Computed values

| Formula | Space group | Theory | Cell volume V [Å³] | Number of formula units Z |
|---|---|---|---|---|
| PtLi2Si | P4/nmm | DFT (r2SCAN) | 108.6 | 2 |